Calculated properties

C3Si3Sn2 (No. 6), +1% (100) biaxial strain / PBEsol / DOS within ~0.2 eV of E_F: 0.193 states/eV per atom / ΔE vs. the undeformed cell: 1.893 meV/atom / mean in-plane stress (negative in compression): 1.976 GPa
GdInPd2 (No. 225), -1% (001) biaxial strain / PBEsol+U+SOC / DOS within ~0.2 eV of E_F: 0.563 states/eV per atom / maximum local spin moment: 6.882 μB / magnitude of the largest atomic orbital magnetic moment: 0.002 μB
TaMoSe4 (Cm), sheet, 2 layers / BEEF-vdW / DOS within ~0.2 eV of E_F: 0.233 states/eV per atom
BaPd2Ga (R-3m) / PBEsol / DOS within ~0.2 eV of E_F: 0.471 states/eV per atom / mean Fermi speed: 5.099 10⁵ m/s / VRH shear modulus G: 22.41 GPa / Young's modulus (Voigt–Reuss–Hill average): 59.74 GPa / c11: 113.1 GPa / c12: 52.59 GPa
YCu5Sb (P4/mmm), on the lattice of YPd5Sb / sX-LDA / DOS within ~0.2 eV of E_F: 0.478 states/eV per atom
SrPd2Si2 (P4/nmm), +2.25% shear strain between [001] and [110] / HSE06 / DOS within ~0.2 eV of E_F: 0.365 states/eV per atom
Ni7Pd (11-20) surface (No. 166), film 5.0 angstroms in thickness / r2SCAN / DOS within ~0.2 eV of E_F: 0.949 states/eV per atom / spin polarization P close to the Fermi level: -66.86 % / maximum local spin moment: 1.024 μB
CuInSn (110) surface (No. 216), film 17.8 angstroms in thickness / r2SCAN (remark: doubtful) / DOS within ~0.2 eV of E_F: 0.300 states/eV per atom
Pd4In (Imma), on the lattice of Au4In / r2SCAN / DOS within ~0.2 eV of E_F: 0.875 states/eV per atom
Ag2HgPd4 (No. 71) / HSE06 / DOS within ~0.2 eV of E_F: 0.252 states/eV per atom
CSi7 (No. 160) / LDA / DOS within ~0.2 eV of E_F: 0.100 states/eV per atom
InRh2Sn (No. 123) / HSE06 / DOS within ~0.2 eV of E_F: 0.350 states/eV per atom / VRH shear modulus G: 51.53 GPa / Young's modulus (Voigt–Reuss–Hill average): 140.6 GPa / c11: 226.6 GPa / c12: 136.9 GPa / c13: 150.5 GPa